Calculated properties

1. ML Sb₂Te₃/Nb(110) interface: r2SCAN+rVV10 (remark: the sheet didn't stay whole) work of separation without relaxation 4.02 J/m², interfacial spacing 2.21 Å, contact work function 4.61 eV, shift of the vacuum level caused by the 2D overlayer -0.0658 eV
2. ML MoSe₂/graphite interface: r2SCAN+rVV10 work of separation without relaxation 0.327 J/m², interfacial spacing 3.54 Å, contact work function 4.30 eV, shift of the vacuum level caused by the 2D overlayer 0.218 eV
3. monolayer PtTe2 on Ru(11-20): r2SCAN+rVV10 (remark: the sheet didn't stay whole) work of separation without relaxation 3.206 J/m², interfacial spacing 1.934 Å, contact work function 4.466 eV, shift of the vacuum level caused by the 2D overlayer 0.317 eV
4. ML MoSi₂N₄/Ag(111) interface: r2SCAN+rVV10 work of separation without relaxation 0.460 J/m², interfacial spacing 3.04 Å, contact work function 4.562 eV, shift of the vacuum level caused by the 2D overlayer -0.985 eV
5. ML MoTe₂/TaSe₂ interface: r2SCAN+rVV10 work of separation without relaxation 0.342 J/m², interfacial spacing 3.46 Å, contact work function 5.62 eV, shift of the vacuum level caused by the 2D overlayer -0.558 eV
6. ML Bi₂Se₃/Y(0001) interface: r2SCAN+rVV10 (remark: the sheet didn't stay whole) work of separation without relaxation 5.24 J/m², interfacial spacing 1.86 Å, contact work function 3.37 eV, shift of the vacuum level caused by the 2D overlayer 1.42 eV
7. ML PdS₂/VSe₂ interface: r2SCAN+rVV10 work of separation without relaxation 0.296 J/m², interfacial spacing 3.14 Å, contact work function 5.218 eV, shift of the vacuum level caused by the 2D overlayer -0.055 eV
8. ML SnS/Pt(100) interface: r2SCAN+rVV10 (remark: the sheet didn't stay whole) work of separation without relaxation 2.442 J/m², interfacial spacing 2.139 Å, contact work function 5.814 eV, shift of the vacuum level caused by the 2D overlayer -1.671 eV
9. monolayer PdSe2 on Ti(10-11): r2SCAN+rVV10 (remark: the sheet didn't stay whole) work of separation without relaxation 6.811 J/m², interfacial spacing 1.333 Å, contact work function 4.332 eV, shift of the vacuum level caused by the 2D overlayer 1.026 eV
10. ML BiOI/AuIn₂(111) interface: r2SCAN+rVV10 work of separation without relaxation 0.313 J/m², interfacial spacing 3.144 Å, contact work function 4.205 eV, shift of the vacuum level caused by the 2D overlayer 0.109 eV
11. ML BiOI/Hf(0001) interface: r2SCAN+rVV10 work of separation without relaxation 0.985 J/m², interfacial spacing 2.521 Å, contact work function 4.551 eV, shift of the vacuum level caused by the 2D overlayer -0.433 eV
12. ML GeS/Tl(10-10) interface: r2SCAN+rVV10 work of separation without relaxation 0.468 J/m², interfacial spacing 2.88 Å, contact work function 3.67 eV, shift of the vacuum level caused by the 2D overlayer 0.304 eV
13. ML h-BN/Os(0001) interface: r2SCAN+rVV10 work of separation without relaxation 0.426 J/m², interfacial spacing 3.559 Å, contact work function 5.443 eV, shift of the vacuum level caused by the 2D overlayer -0.862 eV
14. ML MoTe₂/Hf(10-10) interface: r2SCAN+rVV10 work of separation without relaxation 1.73 J/m², interfacial spacing 2.41 Å, contact work function 4.00 eV, shift of the vacuum level caused by the 2D overlayer 0.398 eV
15. ML WSe₂/Mo(110) interface: r2SCAN+rVV10 work of separation without relaxation 1.277 J/m², interfacial spacing 2.534 Å, contact work function 4.770 eV, shift of the vacuum level caused by the 2D overlayer -0.584 eV
16. ML WS₂/Pt(111) interface: r2SCAN+rVV10 work of separation without relaxation 0.923 J/m², interfacial spacing 2.47 Å, contact work function 5.85 eV, shift of the vacuum level caused by the 2D overlayer -0.961 eV
17. ML WSSe (Se side down)/Mo(111) interface: r2SCAN+rVV10 work of separation without relaxation 1.10 J/m², interfacial spacing 2.29 Å, contact work function 4.08 eV, shift of the vacuum level caused by the 2D overlayer 0.645 eV
18. ML MoTe₂/Td-WTe₂ interface: r2SCAN+rVV10 work of separation without relaxation 0.298 J/m², interfacial spacing 3.49 Å, contact work function 4.70 eV, shift of the vacuum level caused by the 2D overlayer 0.0194 eV
19. ML ZrSe₂/RhTe₂ interface: r2SCAN+rVV10 work of separation without relaxation 0.316 J/m², interfacial spacing 3.24 Å, contact work function 5.19 eV, shift of the vacuum level caused by the 2D overlayer 0.00625 eV
20. ML GeS/RuO₂(110) interface: r2SCAN+rVV10 (remark: the sheet didn't stay whole) work of separation without relaxation 1.83 J/m², interfacial spacing 1.61 Å, contact work function 5.48 eV, shift of the vacuum level caused by the 2D overlayer -0.766 eV
21. ML MoSSe (S side down)/Ru(10-11) interface: r2SCAN+rVV10 work of separation without relaxation 1.995 J/m², interfacial spacing 1.957 Å, contact work function 5.002 eV, shift of the vacuum level caused by the 2D overlayer -0.660 eV
22. ML PbI₂/Cd(0001) interface: r2SCAN+rVV10 work of separation without relaxation 0.264 J/m², interfacial spacing 3.57 Å, contact work function 3.90 eV, shift of the vacuum level caused by the 2D overlayer -0.106 eV
23. ML MoSe₂/Ti(10-10) interface: r2SCAN+rVV10 (remark: the sheet didn't stay whole) work of separation without relaxation 2.56 J/m², interfacial spacing 1.85 Å, contact work function 3.97 eV, shift of the vacuum level caused by the 2D overlayer 0.676 eV
24. monolayer GeS on Ti(0001): r2SCAN+rVV10 (remark: the sheet didn't stay whole) work of separation without relaxation 5.248 J/m², contact work function 4.628 eV, shift of the vacuum level caused by the 2D overlayer 0.227 eV
25. ML InSe/Au(111) interface: r2SCAN+rVV10 work of separation without relaxation 0.536 J/m², interfacial spacing 2.803 Å, contact work function 5.199 eV, shift of the vacuum level caused by the 2D overlayer -0.658 eV
26. monolayer InSe on Sn(100): r2SCAN+rVV10 work of separation without relaxation 0.316 J/m², interfacial spacing 3.399 Å, contact work function 4.187 eV, shift of the vacuum level caused by the 2D overlayer 0.150 eV
27. monolayer WSi2N4 on NiSi2(110): r2SCAN+rVV10 work of separation without relaxation 0.339 J/m², interfacial spacing 3.47 Å, contact work function 4.80 eV, shift of the vacuum level caused by the 2D overlayer -0.382 eV